DFT results

| formula | space group | theory | result |
|---|---|---|---|
| ReMoVSe$_{5}$Te | Cm | PET-OMat-S+D3(BJ) (machine-learned potential) | volume of the unit cell (Z = 2) 366.1 Å³; volume per atom 20.34 Å³ |
| MoNbCu3Al3 | P4mm | HSE06 | volume of the unit cell 114.6 Å³; number of atoms in the cell 8 |